{"formula": "LaNiRhSbAs", "sg": "P4/nmm", "xc": "r2SCAN meta-GGA", "DOS(E_F) [per eV per atom]": 0.32}
{"formula": "intermetallic FeCo2Al3", "sg": "P4/mmm", "xc": "r2SCAN meta-GGA", "DOS(E_F) [per eV per atom]": 0.22}
{"formula": "Ca2AgGa5", "sg": "Cmcm", "xc": "r2SCAN meta-GGA", "DOS(E_F) [per eV per atom]": 0.35}
{"formula": "TbMnSi (terbium manganese silicide)", "sg": "Pnma", "xc": "r2SCAN meta-GGA", "DOS(E_F) [per eV per atom]": 0.70}